compound & symmetry & lab value & theory & result \\
\hline
BaPd4Sn12 & Im-3 & - & r²SCAN & Fermi-level density of states g(E$_F$) in the presence of SOC 0.43 per eV per atom \\
Sr2Mg5Au3 & Cmc21 & - & r²SCAN & Fermi-level density of states g(E$_F$) in the presence of SOC 0.52 per eV per atom \\
Mg3Bi & I4/mmm & - & r²SCAN & Fermi-level density of states g(E$_F$) in the presence of SOC 0.37 per eV per atom \\
Pt$_2$RhMg & No. 65 & - & r²SCAN & Fermi-level density of states g(E$_F$) in the presence of SOC 0.76 per eV per atom; E$_{coh}$ with spin-orbit coupling 4.82 eV atom⁻¹ \\
cubic TaC & - & cohesive energy = 8.49 eV per atom (NaCl type) & r²SCAN & Fermi-level density of states g(E$_F$) in the presence of SOC 0.30 per eV per atom; E$_{coh}$ with spin-orbit coupling 8.24 eV atom⁻¹ \\
AlWGe & No. 107 & - & r²SCAN & Fermi-level density of states g(E$_F$) in the presence of SOC 0.42 per eV per atom \\
Hf$_3$GeN$_2$ & No. 194 & - & r²SCAN & Fermi-level density of states g(E$_F$) in the presence of SOC 0.28 per eV per atom \\
LaPd4CuSb2 & R-3m & - & r²SCAN & Fermi-level density of states g(E$_F$) in the presence of SOC 0.48 per eV per atom \\
Pt$_3$LaGe & No. 63 & - & r²SCAN & Fermi-level density of states g(E$_F$) in the presence of SOC 0.45 per eV per atom \\
MnBiSbO$_6$ & No. 102 & - & r²SCAN+U & Fermi-level density of states g(E$_F$) in the presence of SOC 0.15 per eV per atom \\
In$_2$Pt$_9$V & No. 123 & - & r²SCAN & Fermi-level density of states g(E$_F$) in the presence of SOC 0.62 per eV per atom \\
HfPdZn & Cmcm & - & r²SCAN & Fermi-level density of states g(E$_F$) in the presence of SOC 0.45 per eV per atom \\
BaLaIr & P-3m1 & - & r²SCAN+rVV10 & Fermi-level density of states g(E$_F$) in the presence of SOC 0.62 per eV per atom \\
Ga$_6$Au$_2$Pd & No. 71 & - & r²SCAN & Fermi-level density of states g(E$_F$) in the presence of SOC 0.36 per eV per atom \\
AlPtPdSc & No. 216 & - & r²SCAN & Fermi-level density of states g(E$_F$) in the presence of SOC 0.45 per eV per atom \\
La4NiSn2 & P21/m & - & r²SCAN & Fermi-level density of states g(E$_F$) in the presence of SOC 0.60 per eV per atom \\
BaRhSn5 & P4/mmm & - & r²SCAN & Fermi-level density of states g(E$_F$) in the presence of SOC 0.27 per eV per atom \\
ReOF2 & C2/m & - & r²SCAN+rVV10 & Fermi-level density of states g(E$_F$) in the presence of SOC 0.15 per eV per atom \\
Sn$_4$Zn$_3$PdBa$_2$ & No. 115 & - & r²SCAN & Fermi-level density of states g(E$_F$) in the presence of SOC 0.41 per eV per atom \\
IrFeZr$_4$ & No. 97 & - & r²SCAN & Fermi-level density of states g(E$_F$) in the presence of SOC 0.76 per eV per atom; E$_{coh}$ with spin-orbit coupling 5.92 eV atom⁻¹ \\
AuIrY$_2$C & No. 123 & - & r²SCAN & Fermi-level density of states g(E$_F$) in the presence of SOC 0.30 per eV per atom \\
Al$_4$PtPd$_3$La$_2$ & No. 115 & - & r²SCAN & Fermi-level density of states g(E$_F$) in the presence of SOC 0.69 per eV per atom \\
CuPt$_3$Y$_4$ & No. 6 & - & r²SCAN & Fermi-level density of states g(E$_F$) in the presence of SOC 0.57 per eV per atom; E$_{coh}$ with spin-orbit coupling 5.54 eV atom⁻¹ \\
Au$_5$Pd$_5$Ni$_2$ & No. 12 & - & r²SCAN & Fermi-level density of states g(E$_F$) in the presence of SOC 0.65 per eV per atom \\